compound  space group  system  method  remark  ω_max(Γ) [cm⁻¹]
δ-Pd2Al3  #164  +2% biaxial strain in the (11-20) plane, other dimensions held  GGA-PBEsol  without LO-TO splitting  310